Simulation summary

At the r2SCAN+rVV10 level, Ba$_2$Hf$_2$Se$_5$S (space group P2$_1$/m) shows a cell volume of 534.0 Å³ and a number of formula units Z of 2.
According to r2SCAN meta-GGA, Gd2O3 (space group C2/m) has a cell volume (Z = 8) of 577.6 Å³ and a volume per atom of 14.44 Å³.
At the PET-MAD-S 1.6+D3(BJ) (machine-learned potential) level, germanium(IV) fluoride (space group I4/mmm) shows a cell volume (Z = 2) of 113.2 Å³.
According to PET-MAD-S 1.6 (machine-learned potential), ordered Sc$_{0.5}$In$_{0.5}$N (space group C2/c) has a cell volume of 382.1 Å³ and a number of atoms in the cell of 32.
According to PET-MAD-S 1.6 (machine-learned potential), Zr3Ir2RhAl3 (space group P-62m) has a cell volume (Z = 1) of 154.8 Å³.
At the r2SCAN meta-GGA level, β-MgPd$_3$ (space group Pm$\bar{3}$m) shows a cell volume (Z = 1) of 60.84 Å³.
At the DFT (PBEsol) level, Ti2VC2Si (space group P63mc) shows a cell volume of 134.2 Å³ and a number of atoms in the cell of 12.
At the SevenNet-0 (machine-learned potential) level, AlBN2 (space group Cm) shows a cell volume (8 atoms) of 73.83 Å³.
According to DFT (PBEsol), ZrTi$_3$ (space group P6$_3$/mmc) has a cell volume of 145.0 Å³ and a number of formula units Z of 2.
According to DFT (PBE), Ga$_2$NSb (space group P3m1) has a cell volume (4 atoms) of 79.00 Å³ and a volume per atom of 19.75 Å³.
According to PET-OMat-S (machine-learned potential), Zr$_2$CN (space group P4/mmm) has a cell volume (Z = 1) of 50.33 Å³.
According to DFT (PBEsol), InGa$_3$PBi$_3$ (space group Pmm2) has a cell volume (Z = 1) of 237.4 Å³.